triclinic cobalt pyrophosphate [P-1]
functional: HSE06
size of the largest magnetic moment inside any cobalt atomic sphere: 2.64 μB